{"formula": "ScPdSn4", "sg": "I4/mcm", "xc": "r2SCAN", "states at the Fermi level per eV per atom of its element (Sc 3d)": 0.67, "states at the Fermi level per eV per atom of its element (Pd 4d)": 0.21, "states at the Fermi level per eV per atom of its element (Sn 5s)": 0.034, "states at the Fermi level per eV per atom of its element (Sn 5p)": 0.32}
{"formula": "TiCo4Ir", "sg": "F-43m", "xc": "r2SCAN", "states at the Fermi level per eV per atom of its element (Ti 3d)": 0.95, "states at the Fermi level per eV per atom of its element (Co 3d)": 0.58, "states at the Fermi level per eV per atom of its element (Ir 5d)": 0.34}
{"formula": "Ca2Ir5B4", "sg": "Fmmm", "xc": "r2SCAN", "states at the Fermi level per eV per atom of its element (Ca 3d)": 0.15, "states at the Fermi level per eV per atom of its element (Ir 5d)": 0.40, "states at the Fermi level per eV per atom of its element (B 2p)": 0.29}
{"formula": "RuCuSn4", "sg": "I4/mcm", "xc": "r2SCAN", "states at the Fermi level per eV per atom of its element (Ru 4d)": 0.57, "states at the Fermi level per eV per atom of its element (Cu 3d)": 0.25, "states at the Fermi level per eV per atom of its element (Sn 5s)": 0.069, "states at the Fermi level per eV per atom of its element (Sn 5p)": 0.35}
{"formula": "Mg3IrSn3", "sg": "P63/mmc", "xc": "r2SCAN", "states at the Fermi level per eV per atom of its element (Ir 5d)": 0.23, "states at the Fermi level per eV per atom of its element (Sn 5s)": 0.051, "states at the Fermi level per eV per atom of its element (Sn 5p)": 0.31}
{"formula": "MgAg2Zn", "sg": "Fm-3m", "xc": "r2SCAN", "states at the Fermi level per eV per atom of its element (Ag 4d)": 0.030, "states at the Fermi level per eV per atom of its element (Zn 3d)": 0.004}
{"formula": "LaIrPtSn2", "sg": "P4/nmm", "xc": "r2SCAN", "states at the Fermi level per eV per atom of its element (La 5d)": 0.75, "states at the Fermi level per eV per atom of its element (La 4f)": 0.086, "states at the Fermi level per eV per atom of its element (Ir 5d)": 0.46, "states at the Fermi level per eV per atom of its element (Pt 5d)": 0.35, "states at the Fermi level per eV per atom of its element (Sn 5s)": 0.043, "states at the Fermi level per eV per atom of its element (Sn 5p)": 0.41}
{"formula": "SrInSn3", "sg": "Pnma", "xc": "r2SCAN", "states at the Fermi level per eV per atom of its element (Sr 4d)": 0.30, "states at the Fermi level per eV per atom of its element (In 5s)": 0.16, "states at the Fermi level per eV per atom of its element (In 5p)": 0.24, "states at the Fermi level per eV per atom of its element (Sn 5s)": 0.10, "states at the Fermi level per eV per atom of its element (Sn 5p)": 0.44}
{"formula": "Sc12Co5Te", "sg": "Immm", "xc": "r2SCAN", "states at the Fermi level per eV per atom of its element (Sc 3d)": 0.41, "states at the Fermi level per eV per atom of its element (Co 3d)": 0.26, "states at the Fermi level per eV per atom of its element (Te 5s)": 0.008, "states at the Fermi level per eV per atom of its element (Te 5p)": 0.037}
{"formula": "BaLaFe2O6", "sg": "Fm-3m", "xc": "r2SCAN+U", "states at the Fermi level per eV per atom of its element (Ba 5d)": 0.001, "states at the Fermi level per eV per atom of its element (La 5d)": 0.001, "states at the Fermi level per eV per atom of its element (La 4f)": 0.002, "states at the Fermi level per eV per atom of its element (Fe 3d)": 0.15, "states at the Fermi level per eV per atom of its element (O 2p)": 0.15}
{"formula": "LaNi2Zn4", "sg": "P42/mnm", "xc": "r2SCAN", "states at the Fermi level per eV per atom of its element (La 5d)": 0.97, "states at the Fermi level per eV per atom of its element (La 4f)": 0.080, "states at the Fermi level per eV per atom of its element (Ni 3d)": 0.39, "states at the Fermi level per eV per atom of its element (Zn 3d)": 0.010}
{"formula": "CaZr4N5", "sg": "Immm", "xc": "r2SCAN", "states at the Fermi level per eV per atom of its element (Ca 3d)": 0.12, "states at the Fermi level per eV per atom of its element (Zr 4d)": 0.48, "states at the Fermi level per eV per atom of its element (N 2p)": 0.094}